First-principles data

Experimentally, HgSe (F-43m) has a band gap of 0.0 eV (zero-gap material). zinc-blende HgSe was studied in HSEsol, where its computed band gap Eg equals 0.0 eV.
Within HSE06 hybrid DFT, CeCl4Cs2F2 (C2/m) is found to have a computed band gap Eg of 3.4 eV.
Within r2SCAN meta-GGA, a (0 1 0)-oriented CoPW surface (Pnma) (film thickness 7.5 Å) is found to have a computed band gap Eg of 0.0 eV.
Within r2SCAN+rVV10, CuN2P (I-42d) is found to have a computed band gap Eg of 2.1 eV.
CdHgO2 (C2/m) was studied in r2SCAN meta-GGA, where its computed band gap Eg equals 1.0 eV.
Within r2SCAN+U, MnO3Sc (P21/c) is found to have a computed band gap Eg of 1.0 eV.
Within DD-r2SCANH with spin-orbit coupling, BaHf2O6Ra (Fm-3m) is found to have a computed band gap Eg of 6.0 eV.
Within HSE06 hybrid DFT, ZnBe4S5 (Imm2) is found to have a computed band gap Eg of 3.8 eV.
CoH6InNa2 (Fm-3m) was studied in HSE06 hybrid DFT, where its computed band gap Eg equals 0.6 eV.
Within B3PW91, MoSe2Te2W (P-6m2) ((0001)-plane biaxial strain: -0.75%) is found to have a computed band gap Eg of 1.2 eV.
When CaS (Fm-3m) is measured, the band gap is 4.4 eV. rock-salt CaS was studied in DFT (PBEsol), where its computed band gap Eg equals 2.2 eV.
Within DD-RSH-CAM with spin-orbit coupling, GaHRbSb (P3m1) is found to have a computed band gap Eg of 1.5 eV.
rhodochrosite (CMnO3) (R-3c) was studied in r2SCAN meta-GGA, where its computed band gap Eg equals 3.5 eV.
DySb (Fm-3m) was studied in r2SCAN+rVV10 (remark: 4f levels left out), where its computed band gap Eg equals 0.0 eV.
BiLi5O5 (C2/m) was studied in HSE06 hybrid DFT, where its computed band gap Eg equals 3.0 eV.
HNiRbSe2 (P21/m) was studied in DD-r2SCANH with spin-orbit coupling, where its computed band gap Eg equals 2.5 eV.